C$_{17}$H$_{16}$O$_{4}$S (Cc, monoclinic)
functional: r²SCAN+rVV10
mean Bader effective charge Q$_{B}$ of C: 0.17 e
mean Bader effective charge Q$_{B}$ of H: 0.10 e
mean Bader effective charge Q$_{B}$ of O: -1.18 e
mean Bader effective charge Q$_{B}$ of S: 0.10 e

PuHI (P4/nmm, tetragonal)
functional: r²SCAN+rVV10
formation energy: -1.01 eV/atom

hafnium silicate/largely disordered NbTl interface, interfacial oxygen 7 nm⁻²
functional: DFT (r2SCAN)
remark: a learned potential made the glass
vacuum work function of the separated metal slab: 3.700 eV

C$_{13}$H$_{9}$ClCu$_{2}$N$_{4}$ (P$\bar{1}$, triclinic)
functional: r²SCAN+rVV10
principal EFG component V$_{zz}$ at the Cl site: -6.22 ×10²¹ V/m²
Cl-site field-gradient asymmetry parameter: 0.27
absolute value of eQV_zz/h at the chlorine nucleus: 12.3 MHz
highest zero-field quadrupole resonance frequency of the Cl nuclei: 6.22 MHz

Hg$_{2}$CaGe (Fm$\bar{3}$m, cubic)
functional: DFT (r2SCAN)
crystal density: 9.215 g cm⁻³
nearest-neighbor distance averaged over all atoms: 3.110 angstrom
a: 7.182 angstrom
average distance from the Hg site to its 8 nearest neighbors: 3.110 angstrom

GaVO$_{4}$ (Pnc2, orthorhombic), lattice parameters set to GaNbO$_{4}$ values
functional: DFT (PBEsol)
computed electronic band gap: 1.72 eV

Ba2CrNbS6 (Fm-3m)
functional: HISS
remark: not the ground state
volume: 22.2 A^3/atom

ZrTiGe$_{2}$N$_{5}$ (P2$_{1}$/m, monoclinic)
functional: DFT (r2SCAN)
crystal density: 5.47 g cm⁻³
formation energy with respect to competing phases: 82 meV per atom
energy of cohesion: 5.58 eV/atom
density of states at the Fermi level: 0.12 per eV per atom

Sm$_{2}$Ti$_{2}$O$_{5}$S$_{2}$ (I4/mmm, tetragonal), H interstitial defect ($\mathrm{H_{i}}$)
functional: r²SCAN with HSE06 band edges
remark: further charges may be stable; 4f levels left out
charge-state transition level (-1/+1) referenced to the VBM: 1.90 eV

LaY$_{5}$In$_{6}$ (Immm, orthorhombic)
functional: DFT (r2SCAN)
DOS at E$_{F}$: 0.47 per eV per atom

NbP$_{2}$NCl$_{12}$ (C2/c, monoclinic)
functional: r²SCAN+rVV10
average QTAIM atomic volume of Nb: 10.7 Å^3
average QTAIM atomic volume of P: 5.0 Å^3
average QTAIM atomic volume of N: 17.7 Å^3
average QTAIM atomic volume of Cl: 30.7 Å^3

Al$_{2}$O$_{3}$ (C2/m, monoclinic), for T = 600 K
functional: DFT (r2SCAN)
lattice thermal conductivity along the a axis within a single 100 nm grain: 4.2 W/m·K
lattice thermal conductivity κ$_{L}$ of an individual 100 nm crystallite along the b axis: 6.5 W/m·K
c-axis κ$_{ph}$ within one 100 nm crystallite: 5.7 W/m·K

ThMgHg (P$\bar{6}$2m, hexagonal)
functional: DFT (r2SCAN)
average QTAIM atomic volume of Th: 27.7 Å^3
average QTAIM atomic volume of Mg: 8.3 Å^3
average QTAIM atomic volume of Hg: 41.2 Å^3

FeVO4·H2O (P-1)
functional: r²SCAN+U
second-order elastic constant C$_{44}$: 36.6 GPa
second-order elastic constant C$_{55}$: 28.7 GPa
second-order elastic constant C$_{66}$: 53.6 GPa
second-order elastic constant C$_{14}$: -4.2 GPa
second-order elastic constant C$_{15}$: -5.2 GPa
second-order elastic constant C$_{16}$: 0.5 GPa

Ni$_{4}$AuSn$_{3}$ (P4/mmm, tetragonal)
functional: DFT (PBEsol)
wavenumber of the lowest-lying optical phonon at the Brillouin zone centre (negative if imaginary): -28.10 cm-1

Ba2BiMnS5 (Cmc21)
functional: r²SCAN+rVV10
absolute value of the spin moment μ$_{S}$ at the Mn site (SOC included): 3.47 μ_B

Y$_{4}$GaSi$_{3}$ (Cm, monoclinic)
functional: DFT (r2SCAN)
formation energy: -0.90 eV/atom

MnAg2 (I4/mmm)
functional: DFT (r2SCAN)
maximum magnetic moment on an individual atom: 4.19 μ_B
saturation magnetisation μ_0M_s: 0.98 T
magnitude of the spin polarization at the Fermi level: 23 %
energy advantage of parallel spin alignment over the best alternative arrangement: 14 meV per magnetic atom

ordered Hg$_{0.25}$Zn$_{0.75}$O (Pmn2$_{1}$, orthorhombic), for T = 300 K
functional: DFT (r2SCAN)
lattice heat conductivity: 4.6 W/m·K
lattice thermal conductivity without isotope scattering: 4.7 W/m·K
polycrystalline lattice thermal conductivity (100 nm grain size): 3.2 W/m·K
lattice thermal diffusivity: 1.8 mm²/s
C$_{V}$/V: 2.63 MJ/(m³ K)
anharmonic linewidth/frequency (heat-capacity-weighted, %): 1.9

Na$_{2}$ZrSnSe$_{4}$ (P2/m, monoclinic)
functional: r²SCAN+rVV10
Zr 4d orbital occupancy per atom: 2.6
Sn 5s orbital occupancy per atom: 1.8
Sn 5s-band center vs. E$_{F}$ (occupied states): -5.90 eV
Sn 5p orbital occupancy per atom: 1.7
Se 4p orbital occupancy per atom: 4.8
Se 4p-band center vs. E$_{F}$ (occupied states): -3.38 eV

CsFe$_{2}$P$_{5}$O$_{16}$ (Pc, monoclinic)
functional: r²SCAN+U
formation energy: -2.36 eV/atom

Ba$_{2}$PdPt$_{3}$Bi$_{4}$ (P$\bar{4}$m2, tetragonal)
functional: r²SCAN+rVV10
principal EFG component V$_{zz}$ at the Ba site: 1.15 ×10²¹ V/m²
Ba-site field-gradient asymmetry parameter: 0.94
absolute value of eQV_zz/h at the barium nucleus: 6.54 MHz
highest zero-field quadrupole resonance frequency of the Ba nuclei: 3.72 MHz
principal EFG component V$_{zz}$ at the Pd site: 0.86 ×10²¹ V/m²
Pd-site field-gradient asymmetry parameter: 0.00

CsCrSnSe4 (Pm)
functional: r²SCAN+rVV10
m$_{e}$*[100]: 0.33 mₑ
m$_{e}$* along b: 0.51 mₑ
out-of-plane (⊥ ab) electron effective mass m*: 6.5 mₑ

C$_{13}$H$_{20}$Br$_{2}$O$_{5}$ (P1, triclinic)
functional: r²SCAN+rVV10
electron DOS mass m$_{de}$: 6.7 mₑ
conduction band effective density of states N$_{c}$ at 300 K: 4.3e+20 cm^-3
gap to the next-higher conduction band: 0.49 eV
hole effective mass m$_{h}$*: 15 mₑ
hole DOS effective mass: 11 mₑ
effective density of states in the valence band at 300 K: 9.3e+20 cm^-3

NpRu2Si2 (I4/mmm)
functional: DFT (r2SCAN)
rigidity modulus: 85.6 GPa
Young modulus: 216 GPa
lateral contraction ratio ν: 0.26
crystal density: 9.78 g cm⁻³
bulk modulus: 149 GPa
universal anisotropy index A^U: 0.28

C$_{13}$H$_{10}$BrNO (P$\bar{1}$, triclinic)
functional: r²SCAN+rVV10
formation energy relative to the convex hull: 227 meV per atom
energy of cohesion: 5.19 eV/atom
crystal density: 1.77 g cm⁻³

Ge$_{2}$Si$_{17}$ (R3, rhombohedral)
functional: hybrid DFT (HSE06)
volume: 20.4 A^3/atom

Y8As3Te4Se (R-3m), neutral As vacancy, 32-atom cell
functional: DFT (r2SCAN)
mean outward displacement of first-shell atoms from the defect site: 0.003 angstrom
largest displacement of a host atom: 0.054 angstrom

Mg$_{9}$Si$_{5}$ (R$\bar{3}$, rhombohedral)
functional: DFT (r2SCAN)
electron DOS mass m$_{de}$: 0.69 mₑ
conduction band effective density of states N$_{c}$ at 300 K: 1.4e+19 cm^-3
gap to the next-higher conduction band: 0.20 eV
hole effective mass m$_{h}$*: 0.31 mₑ
hole DOS effective mass: 0.63 mₑ
effective density of states in the valence band at 300 K: 1.3e+19 cm^-3

cubic Nb$_{3}$Pt(110)/cubic yttrium oxide (110)
functional: r²SCAN+rVV10
shortest interfacial contact distance: 2.08 angstrom
potential step due to the interface dipole: 2.66 eV

TaAs (Fm$\bar{3}$m, cubic)
functional: hybrid DFT (HSE06)
computed electronic band gap: 0.00 eV

Ti2NiAu (P4mm)
functional: DFT (r2SCAN)
nearest-neighbour Ti–Ni distance: 2.53 angstrom
nearest-neighbour Ti–Au distance: 2.71 angstrom